DFT results

Within non-SCC DFTB (tight binding), α-quartz SiO2 (biaxial ε∥ = -1%, (0001) plane) is found to have an energy relative to the unstrained cell of 0.583 meV/atom and a mean in-plane stress, positive in tension of -0.784 GPa.
LiBr3·2H2O (space group P1) was studied in r²SCAN+rVV10, where its lowest optical vibration at Γ equals 31 cm⁻¹ and its highest vibration at Γ, with the longitudinal shift equals 3763 cm⁻¹.
Within G0W0 with spin-orbit coupling, PtSnF6 (space group R-3) is found to have a calculated band gap of 3.6 eV.
Within r²SCAN+rVV10, TiIrGa (space group P6_3/mmc) is found to have a largest atomic moment of 0.31 μB, a magnetisation of 0.00 T, a size of the spin polarisation at Fermi level of 0.0 % and a lead of parallel spins over the best other order of -5 meV per magnetic atom.
KN3 (space group R-3m) was studied in SevenNet-l3i5 (machine-learned potential), where its elastic constant C11 equals 30.54 GPa, its elastic constant C12 equals 15.62 GPa, its elastic constant C13 equals 15.71 GPa, its elastic constant C33 equals 50.69 GPa and its elastic constant C44 equals 0.04 GPa.
In experiments on ThPd2B2C (I4/mmm), the superconducting temperature is 14 K. ThPd2B2C (space group I4/mmm) was studied in isotropic Eliashberg theory in PBEsol, where its superconducting temperature by isotropic Eliashberg theory equals 10.0 K.
LaV2Si2C (space group P4/mmm) was studied in r2SCAN meta-GGA, where its volume equals 16 Å³ per atom.
AlHF2 (space group C2/c) was studied in HSE06 hybrid DFT, where its calculated band gap equals 7.6 eV.